Simulation summary

Sc4Pd2Cu (R-3m) | r²SCAN | unscreened plasma energy of free electrons 3.48 eV | lowest plasmon 11.76 eV | plasmonic quality −ε1/ε2 at 633 nm 0.44 | sunlight absorbed by an opaque piece 42 % | daylight through a 10 nm film 48 % | width of hyperbolic range 0.00 eV
NbNi4Ru (F-43m) | r²SCAN | unscreened plasma energy of free electrons 3.47 eV | lowest plasmon 9.52 eV | plasmonic quality −ε1/ε2 at 633 nm 0.05 | sunlight absorbed by an opaque piece 34 % | daylight through a 10 nm film 13 % | mean interband ε2 from 800 to 2500 nm 69
SnPd₄Sc (C2/m) | r²SCAN | unscreened plasma energy of free electrons 4.95 eV | least unscreened plasma energy over polarisations 4.41 eV | sunlight absorbed by an opaque piece 43 % | daylight through a 10 nm film 33 % | width of hyperbolic range 0.00 eV | mean interband ε2 from 800 to 2500 nm 28
SrSn3 (R-3m) | r²SCAN | unscreened plasma energy of free electrons 3.37 eV | least unscreened plasma energy over polarisations 3.24 eV | lowest plasmon 12.55 eV | plasmonic quality −ε1/ε2 at 633 nm 0.55 | sunlight absorbed by an opaque piece 30 % | daylight through a 10 nm film 18 %